Calculated properties

TiNiIrGa (F-43m) / r²SCAN / computed band gap 0.1 eV